We ran r2SCAN+D4 on Li5BiI4 in P21/m and found that its unit cell volume (Z = 2) is 636.8 Å³ and its volume per atom is 31.84 Å³.
We ran BLYP on NbRuCu4 in F-43m and found that its unit cell volume is 329.1 Å³ and its number of formula units Z is 4.
When potassium hexachlorostannate in P-3m1 is calculated with PET-MAD-S 1.6 (machine-learned potential), the unit cell volume is 253.0 Å³, the number of atoms in the cell is 9 and the volume per atom is 28.11 Å³.
We ran rVV10 on xenon difluoride in I4/mmm and found that its unit cell volume (6 atoms) is 123.4 Å³.
We ran r²SCAN on CaSc4Au5 in P4/mmm and found that its unit cell volume is 201.3 Å³ and its number of atoms in the cell is 10.
We ran r²SCAN on holmium oxyfluoride in F-43m and found that its volume of the unit cell (Z = 4) is 152.6 Å³.
We ran r²SCAN on CSn2Pb in Pmn21 and found that its unit cell volume (8 atoms) is 211.3 Å³ and its volume per atom is 26.41 Å³.
When Zr2MoPt in Fm-3m is calculated with HSE, the unit cell volume (Z = 4) is 290.0 Å³ and the volume per atom is 18.12 Å³.